{"compound": "FeSi4As4", "space_group": "P1, no. 1", "system": "missing iron atom (v_{Fe}), in the growth that favours it most", "method": "r²SCAN with HSE06 band edges", "formation energy E_f of the defect with charge +2 for a Fermi level at the top of the valence band [eV]": 2.41, "formation energy E_f of the defect with charge +1 for a Fermi level at the top of the valence band [eV]": 2.25, "formation energy E_f of the defect with charge 0 for a Fermi level at the top of the valence band [eV]": 2.24, "formation energy E_f of the defect with charge -1 for a Fermi level at the top of the valence band [eV]": 3.54, "formation energy E_f of the defect with charge -2 for a Fermi level at the top of the valence band [eV]": 5.10}
{"compound": "FeYTeO6", "space_group": "P-31c, no. 163", "system": "at 600 K", "method": "r²SCAN+U", "phonon frequency at which cumulative κ_lat reaches 50% of the total [1/cm]": 72, "phonon frequency at which cumulative κ_lat reaches 90% of the total [1/cm]": 192}
{"compound": "Zn4SSeTe2", "space_group": "P3m1", "method": "GGA-PBEsol", "theoretical minimum vertical band gap [eV]": 0.395}
{"compound": "FeTl2Cl2F2", "space_group": "C2/m, no. 12", "method": "r²SCAN+U+rVV10 shifted to the HSE06 gap", "RI (long-wavelength limit)": 1.99, "high-frequency relative permittivity": 3.97, "n(589 nm)": 2.05, "long-wavelength birefringence": 0.039, "double refraction for 589 nm light": 0.050, "Abbe number Vd": 22}
{"compound": "MgTi4InC2 (magnesium titanium indium carbide)", "space_group": "P-6m2, no. 187", "method": "r²SCAN", "modulus of the indium nuclear quadrupole coupling e²Qq/h [MHz]": 447, "maximum indium nuclear quadrupole resonance (NQR) frequency [MHz]": 74.4, "Vzz(C) [×10²¹ V/m²]": 0.23, "C quadrupolar asymmetry parameter ηQ": 0.00}
{"compound": "melt-quenched amorphous 65.8SiO2-22.1Ta2O5-12.1Sc2O3 (mol%)", "method": "HSE", "remark": "a learned potential made the glass", "theoretical electronic gap counting tail states [eV]": 5.224}
{"compound": "SrTeS3", "space_group": "P21/m, no. 11", "method": "r²SCAN+rVV10", "CBM effective mass [m0]": 0.26}
{"compound": "Ca2HfS4 (calcium hafnium sulfide)", "space_group": "Cmmm, no. 65", "system": "at 600 K", "method": "r²SCAN", "heat-carrier mean free path (median) [nm]": 10, "median phonon group velocity (heat-carrying modes) [km s⁻¹]": 2.7, "thermal-conductivity-weighted median phonon lifetime [ps]": 4.5}
{"compound": "TaS3", "space_group": "P21/m", "system": "at 600 K", "method": "r²SCAN+rVV10", "third-order force as a percentage of the second-order force for classical thermal displacements": 19, "percent 4-phonon contribution to τ⁻¹ of heat-carrying phonons": 15, "percentage contribution of tunneling to thermal conductivity": 8}
{"compound": "La2AgIrO6 (lanthanum silver iridium oxide)", "space_group": "R-3, no. 148", "method": "r²SCAN", "5d-projected electron count per Ir site in the occupied bands": 6.4, "DOS-weighted average of E − E_VBM over occupied Ir 5d states [eV]": -4.36, "2p-projected electron count per O site in the occupied bands": 4.8, "DOS-weighted average of E − E_VBM over occupied O 2p states [eV]": -3.60}
{"compound": "IrGe on GaAs(110)", "method": "r²SCAN", "interfacial energy γ [J/m^2]": 0.89}
{"compound": "Cr-Rh-Co compound CrRh2Co", "space_group": "I4/mmm, no. 139", "system": "(100) surface plane, 3.7 Å film", "method": "HSE", "theoretical band gap Eg [eV]": 0.00}